Simulation summary

Task: estimate the r²SCAN with HSE06 band edges result for a substitutional chromium impurity at the cadmium site in tetragonal tricadmium silicate [P4/nmm] (Wyckoff 2c, x = 0.25, y = 0.25, z = 0.46) (remark: further charges may be stable).
Answer: no. of unpaired e⁻ (charge +3) 1, no. of unpaired e⁻ (charge +2) 2 and no. of unpaired e⁻ (charge +1) 3

Q: What does r2SCAN give for natisite-type GeLi2O5Ti (remark: has imaginary modes)?
A: The optical permittivity ε_opt is 3.49, the n is 1.87, the optical anisotropy Δn is 0.083, the sub-gap reflectivity R is 0.092, the optical polarizability is 10.5 Å³ per formula unit and the highest polar LO phonon frequency is 932 cm-1.

Task: estimate the r²SCAN+rVV10 result for tetragonal Cl2Fr2I2Pb [I4/mmm].
Answer: modulus of elasticity in shear 6.2 GPa, Young's modulus (Y) 16.6 GPa, ν 0.34, crystal density 5.28 g cm⁻³, bulk modulus B 17.0 GPa and universal anisotropy index A^U 6.9

Q: What does r²SCAN with HSE06 band edges give for a missing carbon atom in α-magnesium sesquicarbide (Wyckoff position 4g (0.21, 0.88, 0))?
A: The ZPL (e⁻ capture at q = +1) is 1.26 eV, the lattice reorganization energy λ (e⁻ capture, initial q = +1) is 0.70 eV, the mean phonon energy ħω for electron capture at q = +1 is 53 meV, the lower bound on the Huang–Rhys factor S for electron capture in charge state +1 is 13.2, the classical energy barrier to non-radiative electron capture by the defect in charge state +1 is 0.11 eV and the vertical emission energy for radiative electron capture by the +1 state is 0.57 eV.

Task: estimate the r²SCANh result for Ni2SiO4 [Fd-3m] (-1.5% uniaxial strain along [111]).
Answer: magnetic moment 0.57 μB/atom

Q: What does r2SCAN give for a substitutional sulfur impurity at the phosphorus site next to a substitutional oxygen impurity at the phosphorus site in gallium(III) phosphide?
A: The metastable trap level Et − Ev (2+/+) is 0.78 eV.

Q: What does r2SCAN give for cubic Cr2MgSe4 [Fd-3m]?
A: The Curie transition temperature is 146 K, the magnetic ordering temperature in the mean-field approximation is 262 K, the paramagnetic Curie temperature θp is 262 K, the spin-wave bandwidth is 71 meV, the magnon stiffness is 60 meV Å² and the exchange stiffness is 0.94 pJ/m.

Q: What does HISS give for hexagonal La2O3 [P-3m1]?
A: The calculated energy band gap is 5.94 eV.
In the lab, it shows a band gap of 5.4 eV.

Task: estimate the r²SCAN with spin–orbit coupling result for triclinic C6H14Cl2FeNO5 [P-1].
Answer: magnetic anisotropy constant K 0.15 MJ/m³ and magnetic anisotropy energy (MAE) 0.27 meV per magnetic atom

Task: estimate the r2SCAN result for the (10-10) surface plane of hexagonal CuPbYb [P63/mmc] (terminated by a half-occupied layer of Yb over CuPb).
Answer: outward displacement of the outermost Yb atoms relative to the slab centre -0.50 Å

Task: estimate the r²SCAN with spin–orbit coupling result for tetragonal Co6GaV [P4/mmm].
Answer: spin magnetization μ₀M 0.86 T

Task: estimate the r2SCAN result for tetragonal AuBiPd [I4mm].
Answer: dip position in the reflection spectrum 600 nm and reflectance at the dip 55 %

Q: What does r²SCAN+U give for orthorhombic zinc difluoride [Pbcn]?
A: The magnetic moment is 0.00 μB/atom.

Task: estimate the r2SCAN result for cubic AlF6Mg [Fm-3m] (remark: without LO-TO splitting).
Answer: highest Γ-point phonon frequency 623 cm-1

Q: What does r²SCAN+rVV10 give for the (312) surface plane of tetragonal Al4InP5 [I-4]?
A: The surface energy is 1.10 J m⁻².

Q: What does r²SCAN+U shifted to the HSE06 gap give for monoclinic Ag2MgMnO4 [P2/m]?
A: The long-wavelength limit of the optical refractive index n∞ is 2.56, the optical permittivity ε_opt is 6.57, the refractive index at 589 nm is 2.92, the long-wavelength refractive-index anisotropy is 0.112, the optical anisotropy Δn (589 nm) is 0.206 and the direct absorption onset at α = 1 μm⁻¹ is 2.25 eV.

Task: estimate the HSE06 with spin–orbit coupling result for p-type carriers in hexagonal barium nonahydridorhenate [P63/mmc].
Answer: Seebeck coefficient at 600 K and a carrier concentration of 1e+18 cm⁻³ 568 μV K⁻¹, Seebeck coefficient at 600 K and a carrier concentration of 1e+19 cm⁻³ 372 μV K⁻¹, Seebeck coefficient at 600 K and a carrier concentration of 1e+20 cm⁻³ 198 μV K⁻¹ and Seebeck coefficient at 600 K and a carrier concentration of 1e+21 cm⁻³ 94 μV K⁻¹

Task: estimate the SCAN+rVV10 result for the (100) surface of KLiZnTe2 [C2/m] (12.0 Å film).
Answer: calculated minimum direct energy gap 1.927 eV

Q: What does PET-OMat-S (machine-learned potential) give for tetragonal MoRhRuW [P4/mmm] (SL with (m, n) = (4, 4))?
A: The E_f is -0.05 eV/atom.

Task: estimate the r2SCAN result for sulvanite-type copper tantalum sulfide [P-43m] (T = 600 K).
Answer: phonon frequency below which 50% of the heat is carried for a grain size of 100 nm 48 cm-1 and phonon frequency below which 90% of the heat is carried for a grain size of 100 nm 76 cm-1

Q: What does r2SCAN give for orthorhombic tin(II) chloride phosphate [Ama2]?
A: The peak center of the strongest Raman line is 60 cm-1, the percent area of the most intense Raman band is 44, the scattering efficiency of the most intense Raman band is 650 ×10⁻⁹ per cm per sr, the Raman efficiency (total) is 1500 ×10⁻⁹ per cm per sr and the average electronic dielectric constant is 4.10.

Q: What does r2SCAN give for NaYCu2P2 [P-3m1]?
A: The hyperbolic window width is 0.25 eV and the mean imaginary part of the interband dielectric function from 800 to 2500 nm is 1.5.

Task: estimate the WC result for hexagonal Ag5Pt [P-6m2].
Answer: density of electronic states g(E) within roughly 0.2 eV on either side of the Fermi level 0.336 states/eV per atom

Q: What does r²SCAN+U give for orthorhombic Co3La4O10 [Fmm2]?
A: The μ0M is 0.28 T and the spin polarisation at the Fermi level is 100 %.